{"compound": "Ca7Au3", "space_group": "Pbca", "method": "r²SCAN", "unit cell volume [Å³]": 2498, "number of formula units Z": 8, "volume per atom [Å³]": 31.23}
{"compound": "MgScNi", "space_group": "Cmcm", "method": "GGA-PBEsol", "unit cell volume (12 atoms) [Å³]": 203.9}
{"compound": "YLuF6", "space_group": "Fm-3m", "method": "GGA-PBEsol", "unit cell volume [Å³]": 635.3, "number of atoms in the cell": 32, "volume per atom [Å³]": 19.85}
{"compound": "Ti2PtAl3", "space_group": "#65", "method": "r2SCAN+SOC", "unit cell volume (12 atoms) [Å³]": 183.9}
{"compound": "HfWCSi", "space_group": "#160", "method": "PET-OMat-S (machine-learned potential)", "unit cell volume (hexagonal axes, Z = 3) [Å³]": 172.1}
{"compound": "Cd2SnSe3S", "space_group": "#8", "method": "GGA-PBEsol", "unit cell volume (14 atoms) [Å³]": 392.0, "volume per atom [Å³]": 28.00}
{"compound": "Pb3Sn2S2Te3", "space_group": "#160", "method": "GGA-PBEsol", "unit cell volume (hexagonal axes, Z = 3) [Å³]": 876.3}
{"compound": "K2EuSiSe5", "space_group": "#14", "method": "RPBE", "unit cell volume (36 atoms) [Å³]": 1155, "volume per atom [Å³]": 32.09}
{"compound": "VN2O7", "space_group": "P-1", "method": "r2SCAN+U+rVV10", "unit cell volume (60 atoms) [Å³]": 805.2}
{"compound": "NOF3", "space_group": "Pnma", "method": "r2SCAN+D4", "unit cell volume [Å³]": 269.0, "number of formula units Z": 4}
{"compound": "CS2", "space_group": "Cmce", "method": "HSE06+D3", "unit cell volume (12 atoms) [Å³]": 354.0}
{"compound": "VNi5Cu2", "space_group": "I4/mmm", "method": "r²SCAN", "unit cell volume [Å³]": 173.9, "number of formula units Z": 2, "volume per atom [Å³]": 10.87}
{"compound": "Ti2AuN", "space_group": "Cmcm", "method": "revTPSS", "unit cell volume [Å³]": 209.8, "number of atoms in the cell": 16}
{"compound": "La2F3Br3", "space_group": "#174", "method": "PET-MAD-S 1.6 (machine-learned potential)", "unit cell volume [Å³]": 175.9, "number of atoms in the cell": 8}
{"compound": "HfZrNb3CN4", "space_group": "Imm2", "method": "PET-OMAD-S (machine-learned potential)", "unit cell volume [Å³]": 221.8, "number of atoms in the cell": 20}
{"compound": "SbNbO4", "space_group": "Cmmm", "method": "SevenNet-l3i5 (machine-learned potential)", "unit cell volume [Å³]": 166.3, "number of formula units Z": 2}